Calculated properties

r²SCAN+rVV10 predicts that Ba4IrAuBr2 [P2/m] has an ε′(633 nm) of 5.6 and an ε2 at 633 nm of 3.8. r2SCAN gives the (1 0 1) surface of Sr3V2H2O5 [Immm] (outermost layer a half layer of Sr, subsurface H, Sr and O, from the bulk band edges) a conduction band minimum below the vacuum level of 1.20 eV. HSE06 predicts that Zr4B2SnGe [P-6m2] has a heat of formation of -0.70 eV atom⁻¹. HSE06 gives Pb3ZrTi2O9 [Cm] a calculated minimum vertical gap between the valence and conduction bands of 4.00 eV, a calculated band-gap energy (incl. SOC) of 3.29 eV and a calculated lowest direct bandgap including spin-orbit interaction of 3.71 eV. HSE06 gives Ca2LaAgSe4 [P2/m] a calculated minimum vertical gap between the valence and conduction bands of 2.10 eV and a calculated band-gap energy (incl. SOC) of 1.74 eV. r²SCAN with spin–orbit coupling predicts that LiCdGaF6 [P-31c] has a VB spin splitting of 0.00 meV, a valence-band spin-splitting coefficient α of 0.00 eV Å, a conduction band spin-splitting energy of 0.00 meV and a conduction band spin splitting parameter αc of 0.00 eV Å. HSE06 gives SrLa2Te4 [Imma] a calculated band gap of 1.49 eV. PET-OMAD-S (machine-learned potential) predicts that Zr6Zn2AlIn3 [I4mm] has a lowest ω_opt(Γ) (< 0 if imaginary) of 78.05 1/cm. HSE06 gives the Te_{i} defect in Cd4TeSe3 [Pmm2] (remark: further charges may be stable) a (0/+2) level relative to the valence band maximum of 0.56 eV and a (0/+2) level's depth below the conduction band minimum of 0.72 eV. r²SCAN+rVV10 with HSE06 band edges predicts that a CoSi2(110)/Sb2S3(101) Schottky contact (remark: this method failed a lab check: a barrier's change between two metals on one substrate) has an n-type SBH of 1.10 eV and a p-type SBH of 0.68 eV. r2SCAN gives Rb2VO2F3 [Pnma] a distance to the convex hull of 0.0 meV per atom, an energy of cohesion of 4.72 eV atom⁻¹ and a calculated density of 3.98 g/cm^3. r2SCAN gives Sr2InIrO6 [C2/m] (remark: has imaginary modes; may be too low, without LO-TO splitting) a frequency of the highest phonon mode of 762 1/cm. r2SCAN gives Fe15Ir [Pm-3m] an ε′(633 nm) of -1.4 and an ε2 at 633 nm of 20. r2SCAN predicts that DyAuIn2 [I4/mmm] (remark: 4f moments left out) has a net spin moment of 0.00 μB/atom. r2SCAN predicts that CaHf4TiCo4NiSb6 [P3m1] has a bulk modulus B0 of 114 GPa. r2SCAN predicts that MgCo4Al8 [I4/mmm] has a density of states at the Fermi level of 0.43 per eV per atom. r2SCAN predicts that Sc2RuSn [P4/mmm] has a reflection dip wavelength λ_dip of 480 nm and a reflectivity at the dip wavelength of 49 %. r²SCAN+rVV10 gives CsAgUTe3 [Cmcm] an EFG Vzz (Cs) of 3.88 ×10²¹ V/m², an asymmetry parameter of the electric field gradient at Cs of 0.19, a Cs quadrupolar coupling magnitude of 0.322 MHz, a highest zero-field quadrupole resonance frequency of the Cs nuclei of 0.069 MHz, an EFG Vzz (Ag) of -1.71 ×10²¹ V/m² and an asymmetry parameter of the electric field gradient at Ag of 0.57. r2SCAN predicts that the (20-1) surface of brezinaite (Cr3S4) [C2/m] (ending in S over Cr) has a work function of 4.73 eV. r²SCAN with HSE06 band edges predicts that the V_{Ta} defect in monoclinic LaTaO4 (remark: further charges may be stable) has a ZPL energy for electron capture by the -1 charge state of 2.81 eV. PBEsol predicts that TiPdSi [P-62m] has a bulk modulus B0 of 182 GPa. r²SCAN+rVV10 gives CsLuAgTe3 [Cmcm] an interband contribution to ε2 at 3 eV of 3.3 and an interband contribution to ε2 at 5 eV of 7.0. r2SCAN predicts that Ag3CuF8 [C222] (remark: without LO-TO splitting) has a highest-frequency Γ mode without LO–TO splitting of 482 1/cm. r2SCAN predicts that LaHSe [P6_3/mmc] has a minimum La–H interatomic distance of 2.38 Å and a minimum La–Se interatomic distance of 3.12 Å.